Computed values

DFT (r2SCAN) run on IrPt6Zn (space group C2/m) finished: unscreened plasma frequency = 3.72 eV, rms Fermi velocity ⟨v_F²⟩^(1/2) = 2.55 ×10⁵ m/s, ρ0λ product = 10.4 ×10⁻¹⁶ Ω m², minimum plasma energy ħω_p = 3.59 eV, ħω_p (max) = 3.85 eV, product of bulk resistivity and mean free path (ρ0λ) along the optimal axis = 9.47 ×10⁻¹⁶ Ω m²
DFT (r2SCAN) run on SrCaGe2 (space group Pmc21) finished: unscreened plasma frequency = 2.20 eV, rms Fermi velocity ⟨v_F²⟩^(1/2) = 3.93 ×10⁵ m/s, ρ0λ product = 45.3 ×10⁻¹⁶ Ω m², minimum plasma energy ħω_p = 1.71 eV, ħω_p (max) = 2.47 eV, product of bulk resistivity and mean free path (ρ0λ) along the optimal axis = 34.9 ×10⁻¹⁶ Ω m²
DFT (r2SCAN) run on orthorhombic GaIr₂ (space group Cmc2₁) finished: unscreened plasma frequency = 4.14 eV, rms Fermi velocity ⟨v_F²⟩^(1/2) = 3.33 ×10⁵ m/s, ρ0λ product = 12.2 ×10⁻¹⁶ Ω m², minimum plasma energy ħω_p = 3.20 eV, ħω_p (max) = 5.50 eV, product of bulk resistivity and mean free path (ρ0λ) along the optimal axis = 8.19 ×10⁻¹⁶ Ω m²
DFT (r2SCAN) run on tetragonal Ga₂AuCuY (space group P4/nmm) finished: unscreened plasma frequency = 5.91 eV, rms Fermi velocity ⟨v_F²⟩^(1/2) = 7.43 ×10⁵ m/s, ρ0λ product = 11.0 ×10⁻¹⁶ Ω m², minimum plasma energy ħω_p = 5.38 eV, ħω_p (max) = 6.16 eV, product of bulk resistivity and mean free path (ρ0λ) along the optimal axis = 10.0 ×10⁻¹⁶ Ω m²
DFT (r2SCAN) run on rhombohedral InZnAu₄Cu₂ (space group R3̄m) finished: unscreened plasma frequency = 7.88 eV, rms Fermi velocity ⟨v_F²⟩^(1/2) = 12.2 ×10⁵ m/s, ρ0λ product = 9.96 ×10⁻¹⁶ Ω m², minimum plasma energy ħω_p = 7.18 eV, ħω_p (max) = 8.21 eV, product of bulk resistivity and mean free path (ρ0λ) along the optimal axis = 9.25 ×10⁻¹⁶ Ω m²
DFT (r2SCAN) run on Re2SbO6 (space group C2/c) finished: unscreened plasma frequency = 2.49 eV, rms Fermi velocity ⟨v_F²⟩^(1/2) = 3.50 ×10⁵ m/s, ρ0λ product = 29.8 ×10⁻¹⁶ Ω m², minimum plasma energy ħω_p = 0.64 eV, ħω_p (max) = 3.05 eV, product of bulk resistivity and mean free path (ρ0λ) along the optimal axis = 18.6 ×10⁻¹⁶ Ω m²
DFT (r2SCAN) run on orthorhombic Rh₄Ce₃Si₄ (space group Immm) finished: unscreened plasma frequency = 2.29 eV, rms Fermi velocity ⟨v_F²⟩^(1/2) = 1.87 ×10⁵ m/s, ρ0λ product = 22.5 ×10⁻¹⁶ Ω m², minimum plasma energy ħω_p = 1.62 eV, ħω_p (max) = 2.81 eV, product of bulk resistivity and mean free path (ρ0λ) along the optimal axis = 14.6 ×10⁻¹⁶ Ω m²
r2SCAN+rVV10 run on tetragonal Pt₄CaBa₂Sb₃ (space group P4̄m2) finished: unscreened plasma frequency = 3.48 eV, rms Fermi velocity ⟨v_F²⟩^(1/2) = 5.05 ×10⁵ m/s, ρ0λ product = 22.1 ×10⁻¹⁶ Ω m², minimum plasma energy ħω_p = 2.88 eV, ħω_p (max) = 3.74 eV, product of bulk resistivity and mean free path (ρ0λ) along the optimal axis = 17.4 ×10⁻¹⁶ Ω m²